r2SCAN with HSE06 band edges run on lithium niobate-type zinc metagermanate, missing O atom, at the defect's most favorable μ limit (remark: further charges may be stable) finished: formation energy with the Fermi level at midgap = 0.13 eV